r2SCAN+rVV10 predicts that Pb(SCN)Cl (Pnma) has a volume of the conventional unit cell of 409.0 Å³ and a number of formula units Z of 4. SevenNet-0 (machine-learned potential) predicts that NbVAl (Imma, orthorhombic) (remark: doubtful: it relaxed to a cell whose proportions differ from the given one's by over 8%) has a unit-cell volume (12 atoms) of 190.8 Å³. LDA gives BN (P63/mmc) a volume of the conventional unit cell of 34.63 Å³, a number of atoms in the cell of 4 and a volume per atom of 8.657 Å³. MACE-MPA-0 (machine-learned potential) gives CoNi₃Cu₂ (P2/m, monoclinic) a unit cell volume (6 atoms) of 67.57 Å³. r2SCAN+SOC predicts that AlB2-type BaGa₂ (P6/mmm, hexagonal) has a volume of the conventional unit cell (3 atoms) of 86.44 Å³. CHGNet 0.3.0 (machine-learned potential) predicts that α-tungstia (P4/ncc, tetragonal) (remark: doubtful) has a cell volume V (16 atoms) of 231.5 Å³. HSE predicts that MnAu₅ (P6̄2m, hexagonal) has a unit cell volume of 104.6 Å³ and a number of atoms in the cell of 6. PET-OMat-S (machine-learned potential) gives FeTeSe (Pmn21) a cell volume (Z = 2) of 113.5 Å³. r²SCAN gives Ca₄LaPd₁₅ (P4/mmm, tetragonal) a unit cell volume of 347.8 Å³ and a number of atoms in the cell of 20. r²SCAN predicts that cesium tetragermanate (P6₃/m, hexagonal) has a conventional cell volume (30 atoms) of 449.1 Å³ and a volume per atom of 14.97 Å³. MACE-MPA-0 (machine-learned potential) gives Nb5Ga (P2/m) a conventional cell volume of 105.7 Å³, a number of formula units Z of 1 and a volume per atom of 17.62 Å³. LDA predicts that SnSH2 (Cm) has a unit cell volume of 152.0 Å³ and a number of atoms in the cell of 8. r²SCAN predicts that CuAsP (P2₁/c, monoclinic) has a unit cell volume of 213.5 Å³, a number of atoms in the cell of 12 and a volume per atom of 17.79 Å³. r2SCAN+rVV10 predicts that ZnSiSbAs (Cc, monoclinic) has a unit cell volume (16 atoms) of 384.5 Å³. GGA-PBEsol gives alpha-copper indium selenide a cell volume V of 386.2 Å³ and a number of atoms in the cell of 16. r²SCAN predicts that Zr₂Ir (I4/mcm, tetragonal) has a cell volume V of 244.8 Å³, a number of atoms in the cell of 12 and a volume per atom of 20.40 Å³.